When Cd4SeS3 (space group I-42m, #121) is calculated with r2SCAN+rVV10, the bulk modulus B is 61 GPa.
When C8H6MoO3 (space group P21/c) is calculated with r2SCAN+rVV10, the energy above the hull (EAH) is 342 meV atom⁻¹, the atomisation energy per atom is 5.28 eV per atom and the D_calc is 2.00 g/cm³.
We ran r2SCAN on Pd2VSe4 (space group C2/m, #12) and found that its Pd 4d PDOS at E_F (states/eV/Pd atom) is 0.49, its V 3d PDOS at E_F (states/eV/V atom) is 0.76 and its Se 4p PDOS at E_F (states/eV/Se atom) is 0.42.
When Sr3Ga2Ge3 (space group Cmcm) is calculated with r2SCAN, the Re(ε) at 633 nm is 11 and the ε_2 at 633 nm is 16.
We ran r2SCAN+rVV10 with HSE06 band edges on N incorporated on the S sublattice in GaS (space group R-3m, #166) and found that its (0/1−) acceptor level above the valence band is 0.41 eV and its (0/1−) acceptor level below the conduction band is 2.01 eV.
We ran r2SCAN+U on Ni2InSnO6 (space group R3, #146) and found that its minimum Ni–O interatomic distance is 1.99 angstrom, its minimum Sn–O interatomic distance is 2.04 angstrom and its minimum In–O interatomic distance is 2.11 angstrom.
When Fr2LaF6 (space group P-62m, #189) is calculated with HSE06, the calculated band gap in one spin channel is 8.56 eV.
When MgMnWO6 (space group P42nm) is calculated with r2SCAN+U shifted to the HSE06 gap, the static refractive index n(0) is 2.42, the high-frequency relative permittivity is 5.85, the index of refraction n for 589 nm light is 2.57, the birefringence Δn at long wavelengths is 0.093, the birefringence Δn at 589 nm is 0.094 and the absorption threshold for vertical transitions at α = 1 μm⁻¹ is 3.05 eV.
We ran r2SCAN+rVV10 with HSE06 band edges on Ta incorporated on the Ti sublattice in Ba4TiSb4 (space group P4_2/nmc, #137) (growth conditions giving the lowest defect formation energy) (remark: further charges may be stable) and found that its formation energy in the +1 charge state with the Fermi level at the valence band maximum is 0.26 eV.
When BaRhF5 (space group P212121) is calculated with r2SCAN + spin-orbit coupling, the E_g (r2SCAN+SOC) is 2.12 eV.
When Ba5AlIr2O11 (space group Pnma, #62) is calculated with r2SCAN, the density of states effective mass for electrons is 10 m₀, the CB effective density of states at 300 K is 8.3e+20 cm⁻³, the E(next same-spin CB) − E(lowest CB) is 0.00 eV, the effective mass of a hole (m*_h) is 4.0 m₀, the density-of-states mass m_d* for holes is 3.6 m₀ and the effective density of states in the valence band at 300 K is 1.7e+20 cm⁻³.
Experiment gives OsSi (P213) a band gap of 0.34 eV (direct). When FeSi-type OsSi is calculated with r2SCAN0, the calculated band gap is 1.91 eV.
When thortveitite-type Mg2P2O7 is calculated with r2SCAN (remark: has imaginary modes), the frequency of the most unstable phonon mode is -28 cm-1, the ω_max is 1244 cm-1 and the highest LO phonon frequency at Γ is 1244 cm-1.
We ran r2SCAN on Ni4IrGa5 (space group P4/mmm, #123) and found that its Re(ε) at 633 nm is -1.1 and its ε_2 at 633 nm is 11.
When Ba4Sn3O10 (space group Cmce, #64) is calculated with r2SCAN, the D_calc is 6.37 g/cm³, the energy relative to the most stable decomposition products is 80 meV atom⁻¹ and the atomisation energy per atom is 5.17 eV per atom.
We ran r2SCAN+rVV10 on C7H5ClN2O (space group P2_1/c, #14) and found that its m_e* along b is 2.9 m₀ and its effective electron mass at 6° to the a direction is 11 m₀.